MS0 gives YCu2AlGa in Fmm2 a unit cell volume of 338.6 Å³ and a number of atoms in the cell of 20.

PET-OMat-S+D3(BJ) (machine-learned potential) predicts that In3Al2As3P2 in R3m has a unit cell volume (hexagonal axes) of 749.0 Å³, a number of formula units Z of 3 and a volume per atom of 24.97 Å³.

DFT (r2SCAN) predicts that HfTi2NiPd3As4 in Pm has a unit cell volume of 181.8 Å³ and a number of atoms in the cell of 11.

r2SCAN+rVV10 gives ZrNiZnAl in P-3m1 a unit cell volume (Z = 2) of 123.3 Å³.

rev-vdW-DF2 predicts that TaSe2H in R3m has a unit cell volume (hexagonal axes) of 203.2 Å³ and a number of atoms in the cell of 12.

hybrid DFT (HSE06) predicts that Mg4LaGa3 in P4/mmm has a unit cell volume (8 atoms) of 182.2 Å³ and a volume per atom of 22.77 Å³.

r2SCAN+rVV10 gives Cu4SnTe4 in C2/m a unit cell volume (Z = 16) of 3606 Å³ and a volume per atom of 25.04 Å³.

DFT (r2SCAN) gives BeCu2GeSe4 in I-42m a unit cell volume of 324.8 Å³ and a number of formula units Z of 2.